Simulation summary

* orthorhombic Cd₂ZnS₃ (Imm2): r2SCAN+rVV10 cell volume V 275.6 Å³, number of atoms in the cell 12, volume per atom 22.97 Å³
* tetragonal Ba₂PtAu₃Sn₄ (P-4m2): r2SCAN unit-cell volume 258.7 Å³, number of atoms in the cell 10, volume per atom 25.87 Å³
* SrZn (Pnma): r2SCAN+D3(BJ)-ATM conventional cell volume (8 atoms) 246.5 Å³
* hexagonal Hf₅Zn (P-62m): OFR2 volume of the unit cell 122.6 Å³, number of atoms in the cell 6, volume per atom 20.44 Å³